Task: estimate the r²SCAN result for AlCs₂H₆Li (space group P-3m1, No. 164).
Answer: highest ν_NQR(H) 0.028 MHz